DFT results

Sr2CrTaO6 (I4/m) by DFT (r2SCAN) (remark: not the ground state) -> highest spin magnetic moment among all atomic sites 2.504 Bohr magnetons
okayamalite (Ca2SiB2O7) by DFT (r2SCAN) -> C11 315 GPa, C12 107 GPa, C13 78.5 GPa, C33 254 GPa, C44 78.9 GPa, C66 113 GPa
K3Gd(BO3)2 (Pnma) by hybrid DFT (HSE06) -> theoretical minimum direct band gap 5.18 eV, theoretical Eg (with SOC) 5.18 eV
olivine Cd2GeO4 by r²SCAN+rVV10 -> enthalpy of formation -1.61 eV per atom